Simulation summary

formula; space group; theory; remark; result; experiment
TiCr2Ir3; P4/mmm; r2SCAN; the magnetic order is undecided; "maximum local magnetic moment 2.79 μB; spontaneous magnetization 0.13 T; magnitude of the spin polarisation of the Fermi-level density of states 5 %"; -
Co5Ge; P-3m1; r2SCAN; -; "maximum local magnetic moment 2.09 μB; spontaneous magnetization 1.52 T; magnitude of the spin polarisation of the Fermi-level density of states 62 %; min(E_non-FM) − EFM 60 meV per magnetic atom"; -
CaCuO2; P4/mmm; r2SCAN+U+rVV10; -; "maximum local magnetic moment 0.55 μB; spontaneous magnetization 0.00 T; min(E_non-FM) − EFM -147 meV per magnetic atom"; ordered moment 0.51 μB (for Cu)
TaFePt6; P4/mmm; r2SCAN; -; "maximum local magnetic moment 3.53 μB; spontaneous magnetization 0.40 T; magnitude of the spin polarisation of the Fermi-level density of states 41 %; min(E_non-FM) − EFM 18 meV per magnetic atom"; -
K4Bi2H; P42/mbc; r2SCAN; the magnetic order is undecided; "maximum local magnetic moment 0.16 μB; spontaneous magnetization 0.04 T; magnitude of the spin polarisation of the Fermi-level density of states 63 %; min(E_non-FM) − EFM 1 meV per magnetic atom"; -
CuTiS2; Fdd2; r2SCAN+rVV10; -; "maximum local magnetic moment 0.69 μB; spontaneous magnetization 0.00 T; magnitude of the spin polarisation of the Fermi-level density of states 0.00 %; min(E_non-FM) − EFM -8 meV per magnetic atom"; -
TiMn2Rh; I4/mmm; r2SCAN; -; "maximum local magnetic moment 3.56 μB; spontaneous magnetization 0.00 T; magnitude of the spin polarisation of the Fermi-level density of states 0.00 %; min(E_non-FM) − EFM -64 meV per magnetic atom"; -
Ce4Si3; I-43d; r2SCAN+rVV10; the magnetic order is undecided; "maximum local magnetic moment 0.92 μB; spontaneous magnetization 0.25 T; magnitude of the spin polarisation of the Fermi-level density of states 98 %; min(E_non-FM) − EFM 4 meV per magnetic atom"; -